Computed values

Formula, Space group, Theory, Remark, Enthalpy of formation [eV atom⁻¹]
Ca4Au10In3, "Cmce, #64", r2SCAN, -, -0.67
NpSn2S4, Cmmm, r2SCAN+rVV10, -, -1.00
BaCd(SeO3)2, "Pnma, #62", r2SCAN, -, -1.59
MgTa2Ir3Sb3, "Cc, #9", r2SCAN, -, -0.66
NaZnHP2O7, "P-1, #2", r2SCAN, -, -2.15
BaAu10Sb, Pmmm, r2SCAN, -, -0.19
CoCu6Al, P4/mmm, r2SCAN, doubtful: it includes the strain energy of another functional's geometry, -0.04
Y5Rh4Ge10, "P4/mbm, #127", r2SCAN, -, -0.86
CsGaH4, F-43m, r2SCAN+D3(BJ), -, -0.23
Ca3Pt8Bi, R3m, r2SCAN, -, -0.80
Tl6MgI2Br6, "Fm-3m, #225", r2SCAN+rVV10, -, -0.97
Y6MgRu5, "Immm, #71", r2SCAN, -, -0.28
CsRbSe, F-43m, RPA@r2SCAN, -, -1.27
CsHgBr3, "P3121, #152", r2SCAN+rVV10, -, -1.19
PdSnP, "P21/c, #14", r2SCAN, -, -0.34
LiNiTc2O8, "P-3m1, #164", r2SCAN+U, -, -1.59
TiTa2Mo5, I4/mmm, r2SCAN, -, -0.13
Sr2PdSn2O8, "C2/m, #12", r2SCAN, -, -2.03
Tl3Sr2NpS6, C2/m, r2SCAN+rVV10, -, -1.45
Cd5HgSSe5, "R3, #146", PET-MAD-S 1.6 (machine-learned potential), -, -0.69
Zr2MoAu, "P4/mmm, #123", PBEsol, -, -0.36
NiZnGe, "P4/nmm, #129", r2SCAN+rVV10, doubtful: it includes the strain energy of another functional's geometry, -0.18
Pu2O(AsO4)2, "C2221, #20", r2SCAN+U, -, -2.41
TiNiSb, F-43m, r2SCAN, -, -0.56
thortveitite-type scandium disilicate, -, HSE06, -, -3.33
RbBePO4, Pna21, r2SCAN, -, -2.70
V3Ir7, C2/m, r2SCAN, -, -0.52
MoAl5, "P6322, #182", rSCAN, -, -0.27
Sr2Ir12Si7, "P-6, #174", r2SCAN, -, -0.73
BaLaCu2Sb2, "P-3m1, #164", vdW-DF3-opt2, doubtful: it includes the strain energy of another functional's geometry, -0.76
MnPd2Zn3, "Pmmm, #47", r2SCAN, -, -0.41
Sm2MoO6, C2/c, r2SCAN, -, -3.17